DFT results

Task: estimate the r²SCAN result for Y5Ge3 (I4/mcm).
Answer: energy above the hull (EAH) 81 meV per atom, cohesive energy of the solid 4.88 eV per atom, N(E_F) 0.66 per eV per atom, bare electronic specific heat coefficient γ 12.48 mJ/(mol K²) and density 5.46 g cm⁻³
In experiments on Y5Ge3 (hexagonal, P63/mcm), the density is 5.4 g/cm³.

Q: What does r²SCAN give for Hf3ZrC2Sb2 (P3m1, #156)?
A: The energy above the hull (EAH) is 56 meV per atom, the cohesive energy of the solid is 6.49 eV per atom, the N(E_F) is 0.44 per eV per atom, the bare electronic specific heat coefficient γ is 8.32 mJ/(mol K²), the density is 10.6 g cm⁻³ and the formation energy with SOC is -0.850 eV per atom.

Task: estimate the r²SCAN result for Ba3Rh2IrO9 (R-3m, #166).
Answer: energy above the hull (EAH) 17 meV per atom, cohesive energy of the solid 5.15 eV per atom, N(E_F) 0.41 per eV per atom, bare electronic specific heat coefficient γ 14.4 mJ/(mol K²), density 7.59 g cm⁻³ and formation energy with SOC -1.851 eV per atom

Task: estimate the r²SCAN result for Zr2GaN (R-3m, #166).
Answer: energy above the hull (EAH) 109 meV per atom, cohesive energy of the solid 5.98 eV per atom, N(E_F) 0.35 per eV per atom, bare electronic specific heat coefficient γ 3.32 mJ/(mol K²) and density 6.88 g cm⁻³

Q: What does r²SCAN give for Ta2Rh3Pd3 (Pmmm)?
A: The energy above the hull (EAH) is 23 meV per atom, the cohesive energy of the solid is 6.11 eV per atom, the N(E_F) is 0.46 per eV per atom, the bare electronic specific heat coefficient γ is 8.64 mJ/(mol K²), the density is 13.88 g cm⁻³ and the formation energy with SOC is -0.544 eV per atom.

Task: estimate the r²SCAN result for Cu4AuAl (C2/m, #12).
Answer: energy above the hull (EAH) 24 meV per atom, cohesive energy of the solid 3.90 eV per atom, N(E_F) 0.30 per eV per atom, bare electronic specific heat coefficient γ 4.20 mJ/(mol K²), density 10.19 g cm⁻³ and formation energy with SOC -0.149 eV per atom

Q: What does r²SCAN give for BaAgAuSn2 (I-4m2, #119)?
A: The energy above the hull (EAH) is 16 meV per atom, the cohesive energy of the solid is 3.49 eV per atom, the N(E_F) is 0.35 per eV per atom, the bare electronic specific heat coefficient γ is 4.10 mJ/(mol K²), the density is 8.42 g cm⁻³ and the formation energy with SOC is -0.527 eV per atom.

Q: What does r²SCAN give for TaNbCAs (P63mc)?
A: The energy above the hull (EAH) is 25 meV per atom, the cohesive energy of the solid is 6.93 eV per atom, the N(E_F) is 0.31 per eV per atom, the bare electronic specific heat coefficient γ is 2.92 mJ/(mol K²), the density is 10.48 g cm⁻³ and the formation energy with SOC is -0.712 eV per atom.

Q: What does r²SCAN give for Sc4MnRh5 (P4/mmm, #123)?
A: The energy above the hull (EAH) is 20 meV per atom, the cohesive energy of the solid is 5.61 eV per atom, the N(E_F) is 0.24 per eV per atom, the bare electronic specific heat coefficient γ is 5.6 mJ/(mol K²) and the density is 7.76 g cm⁻³.

Task: estimate the r²SCAN result for DyAlGe (Cmcm).
Answer: energy above the hull (EAH) 0.0 meV per atom, N(E_F) 0.26 per eV per atom, bare electronic specific heat coefficient γ 1.80 mJ/(mol K²) and density 7.22 g cm⁻³

Task: estimate the r²SCAN result for YScAl (P-62m, #189).
Answer: energy above the hull (EAH) 21 meV per atom, cohesive energy of the solid 4.25 eV per atom, N(E_F) 0.75 per eV per atom, bare electronic specific heat coefficient γ 5.28 mJ/(mol K²) and density 3.56 g cm⁻³

Q: What does r²SCAN give for Sr5Al5Bi (P-6m2, #187)?
A: The energy above the hull (EAH) is 9 meV per atom, the cohesive energy of the solid is 3.13 eV per atom, the N(E_F) is 0.09 per eV per atom, the bare electronic specific heat coefficient γ is 2.4 mJ/(mol K²), the density is 4.04 g cm⁻³ and the formation energy with SOC is -0.470 eV per atom.

Task: estimate the r²SCAN result for SrAuZn (Pnma).
Answer: energy above the hull (EAH) 11 meV per atom, cohesive energy of the solid 2.84 eV per atom, N(E_F) 0.55 per eV per atom, bare electronic specific heat coefficient γ 3.87 mJ/(mol K²), density 8.18 g cm⁻³ and formation energy with SOC -0.618 eV per atom

Task: estimate the r²SCAN result for Ni2RuPdAl4 (R-3m, #166).
Answer: energy above the hull (EAH) 64 meV per atom, cohesive energy of the solid 4.98 eV per atom, N(E_F) 0.46 per eV per atom, bare electronic specific heat coefficient γ 8.64 mJ/(mol K²) and density 7.01 g cm⁻³

Q: What does r²SCAN give for Mg2TiRh4Ga (P4/mmm)?
A: The energy above the hull (EAH) is 0.0 meV per atom, the cohesive energy of the solid is 4.88 eV per atom, the N(E_F) is 0.23 per eV per atom, the bare electronic specific heat coefficient γ is 4.32 mJ/(mol K²) and the density is 8.47 g cm⁻³.

Task: estimate the r²SCAN result for CoPdSb2 (P-3m1, #164).
Answer: energy above the hull (EAH) 42 meV per atom, cohesive energy of the solid 3.70 eV per atom, N(E_F) 0.47 per eV per atom, bare electronic specific heat coefficient γ 4.44 mJ/(mol K²), density 9.16 g cm⁻³ and formation energy with SOC -0.215 eV per atom

Task: estimate the r²SCAN result for Au6ZnSb (P4/mmm, #123).
Answer: energy above the hull (EAH) 96 meV per atom, cohesive energy of the solid 3.06 eV per atom, N(E_F) 0.33 per eV per atom, bare electronic specific heat coefficient γ 6.24 mJ/(mol K²), density 15.64 g cm⁻³ and formation energy with SOC 0.014 eV per atom

Q: What does r²SCAN give for Ti2Co2Pt (P4/mbm, #127)?
A: The energy above the hull (EAH) is 77 meV per atom, the cohesive energy of the solid is 5.39 eV per atom, the N(E_F) is 0.54 per eV per atom, the bare electronic specific heat coefficient γ is 6.35 mJ/(mol K²), the density is 10.1 g cm⁻³ and the formation energy with SOC is -0.487 eV per atom.

Task: estimate the r²SCAN result for Ca2Al (Pnma, #62).
Answer: energy above the hull (EAH) 36 meV per atom, cohesive energy of the solid 2.76 eV per atom, N(E_F) 0.74 per eV per atom, bare electronic specific heat coefficient γ 5.22 mJ/(mol K²) and density 1.94 g cm⁻³

Q: What does r2SCAN+rVV10 give for YBi4S7 (Cm)?
A: The energy above the hull (EAH) is 75 meV per atom, the cohesive energy of the solid is 3.78 eV per atom, the N(E_F) is 0.23 per eV per atom, the bare electronic specific heat coefficient γ is 6.5 mJ/(mol K²), the density is 6.21 g cm⁻³ and the formation energy with SOC is -0.708 eV per atom.

Task: estimate the r²SCAN result for NbRu4Ga3 (Pmmm).
Answer: energy above the hull (EAH) 53 meV per atom, cohesive energy of the solid 5.44 eV per atom, N(E_F) 0.46 per eV per atom, bare electronic specific heat coefficient γ 8.64 mJ/(mol K²) and density 10.42 g cm⁻³

Task: estimate the r²SCAN result for FrZn2F6 (P-31m, #162).
Answer: energy above the hull (EAH) 21 meV per atom, N(E_F) 0.48 per eV per atom, bare electronic specific heat coefficient γ 10.17 mJ/(mol K²), density 4.74 g cm⁻³ and formation energy with SOC -2.397 eV per atom

Q: What does r²SCAN give for TiNbSi2As2 (P4mm, #99)?
A: The energy above the hull (EAH) is 16 meV per atom, the cohesive energy of the solid is 5.02 eV per atom, the N(E_F) is 0.31 per eV per atom, the bare electronic specific heat coefficient γ is 4.38 mJ/(mol K²) and the density is 6.02 g cm⁻³.

Q: What does r²SCAN give for PdAg4 (C2/m, #12)?
A: The energy above the hull (EAH) is 36 meV per atom, the cohesive energy of the solid is 3.14 eV per atom, the N(E_F) is 0.26 per eV per atom, the bare electronic specific heat coefficient γ is 3.10 mJ/(mol K²) and the density is 10.6 g cm⁻³.